HSE06 run on cubic AlMgRh2 in Fm-3m, no. 225 finished: unit cell volume (Z = 4) = 218.9 Å³, volume per atom = 13.68 Å³
vdW-DF2 run on hexagonal Al2GaPdSr2 in P-6m2, no. 187 finished: volume of the unit cell (Z = 1) = 167.1 Å³
WC run on orthorhombic O4TiV in Pnc2, no. 30 finished: unit-cell volume = 118.5 Å³, number of formula units Z = 2
PBEsol run on Eu2ZnAl3 in R-3m finished: conventional cell volume (hexagonal axes) = 369.0 Å³, number of atoms in the cell = 18, volume per atom = 20.50 Å³
vdW-DF run on tetragonal Au5Y in P4/mmm, no. 123 finished: unit cell volume = 124.1 Å³, number of atoms in the cell = 6
AM05 run on tetragonal CaGa2NiRu in I-4m2, no. 119 finished: volume of the unit cell = 171.5 Å³, number of atoms in the cell = 10
r2SCAN+SOC run on cubic CaSn2 in Fd-3m, no. 227 finished: volume of the unit cell = 687.5 Å³, number of formula units Z = 8
r2SCAN0 run on AgInSeTe in I212121 finished: unit-cell volume (Z = 4) = 490.8 Å³
r2SCAN run on B2 HfRu finished: volume of the conventional unit cell (2 atoms) = 33.58 Å³, volume per atom = 16.79 Å³
PBEsol run on tetragonal As8Ba8CaF8Zn7 in I-4m2, no. 119 finished: cell volume = 1364 Å³, number of atoms in the cell = 64
r2SCAN+rVV10 run on Cd8Te7S in F-43m finished: unit cell volume = 2131 Å³, number of formula units Z = 4
r2SCAN run on trigonal Mg2O3Zn in P-3m1, no. 164 finished: cell volume V = 56.61 Å³, number of formula units Z = 1, volume per atom = 9.436 Å³
PET-OMat-S (machine-learned potential) run on Ir2Co8CuNi in C2 finished: cell volume = 280.0 Å³, number of atoms in the cell = 24, volume per atom = 11.67 Å³
MACE-MPA-0 (machine-learned potential) run on cubic aluminum arsenate (AlAsO4) in Fd-3m, no. 227 finished: conventional cell volume = 528.3 Å³, number of atoms in the cell = 48
MACE-MPA-0 (machine-learned potential) run on WC-type zirconium monosulfide finished: conventional cell volume = 35.43 Å³, number of formula units Z = 1
r2SCAN+rVV10 run on Cs3RbRh2O6 in C2/m finished: volume of the conventional unit cell (24 atoms) = 572.2 Å³
r2SCAN run on Y5Si2B8 in P4/mbm finished: conventional cell volume (Z = 2) = 425.4 Å³, volume per atom = 14.18 Å³
rVV10 run on orthorhombic copper(I) dicyanamide (CuC2N3) in Cmcm, no. 63 finished: unit cell volume = 322.0 Å³, number of atoms in the cell = 24, volume per atom = 13.42 Å³
r2SCAN run on Nb2WSi4Ge2 in C2 finished: cell volume = 264.0 Å³, number of atoms in the cell = 18
PET-MAD-S 1.6 (machine-learned potential) run on trigonal Ga2PSb in P3m1, no. 156 finished: unit-cell volume = 97.79 Å³, number of formula units Z = 1
PET-OMat-S (machine-learned potential) run on tetragonal AuPd2Sn in P4/mmm, no. 123 finished: unit cell volume = 69.21 Å³, number of atoms in the cell = 4
PBE+D3(BJ) run on rocksalt calcium sulfide in Fm-3m, no. 225 finished: unit cell volume (Z = 4) = 179.1 Å³
GFN1-xTB (tight binding) run on trigonal AsB2N in P3m1, no. 156 finished: conventional cell volume (4 atoms) = 39.04 Å³, volume per atom = 9.761 Å³
PBEsol+D3(BJ) run on cubic Hg4STe3 in P-43m, no. 215 finished: unit-cell volume (8 atoms) = 247.5 Å³, volume per atom = 30.93 Å³
PBEsol run on orthorhombic F6MgPb2 in Fmmm, no. 69 finished: volume of the conventional unit cell (Z = 4) = 480.4 Å³, volume per atom = 13.35 Å³
r2SCAN run on orthorhombic Be2Ni3Zn in Cmmm, no. 65 finished: unit cell volume = 117.1 Å³, number of atoms in the cell = 12
r2SCAN run on Na2AuGaF6 in C2/m finished: volume of the conventional unit cell = 280.4 Å³, number of formula units Z = 2
PBEsol run on cubic lanthanum aluminate in Pm-3m, no. 221 finished: cell volume V (5 atoms) = 53.81 Å³
r2SCAN run on orthorhombic Mn2Sc3Si3 in Cmcm, no. 63 finished: cell volume = 541.4 Å³, number of formula units Z = 4
r2SCAN run on Ag3Cu3Sn2 in R3m finished: unit cell volume (hexagonal axes) = 396.9 Å³, number of formula units Z = 3
r2SCAN+rVV10 run on orthorhombic HgTe4Zn3 in Pmn21, no. 31 finished: volume of the conventional unit cell = 473.4 Å³, number of formula units Z = 2
r2SCAN+rVV10 run on ZrO(NO3)2 in P-1 finished: unit cell volume = 474.4 Å³, number of formula units Z = 4